- CaAg4MgO4 (space group P-1, no. 2): DFT (r2SCAN) cell volume 1069 Å³, number of formula units Z 8
- AlInGa2S6 (space group R3, no. 146): PW91 cell volume (hexagonal axes) 583.5 Å³, number of formula units Z 3
- CsCl-type RuAl: PET-MAD-S 1.6 (machine-learned potential) cell volume 26.48 Å³, number of atoms in the cell 2
- Mg2Cd2Zn3S7 (space group Cm, no. 8): DFT (PBEsol) cell volume 605.7 Å³, number of atoms in the cell 28
- Li5InTe3 (space group P-3m1): r2SCAN+rVV10 cell volume 448.2 Å³, number of atoms in the cell 18, volume per atom 24.90 Å³
- CuNiSe2 (space group P3m1, no. 156): DFT (PBEsol) cell volume 77.23 Å³, number of formula units Z 1
- BaSrZr2O6 (space group P4/mmm, no. 123): rigid-ion Morse (force field) cell volume (10 atoms) 145.8 Å³, volume per atom 14.58 Å³
- NbSnTe3Se (space group Pm): r2SCAN+D3(BJ) cell volume (6 atoms) 175.8 Å³